First-principles data

compound & symmetry & method & density of states within about 0.2 eV of the Fermi energy [states/eV per atom] \\
\hline
Sn$_3$S$_4$Te$_2$ & P3m1 & LDA & 0.290 \\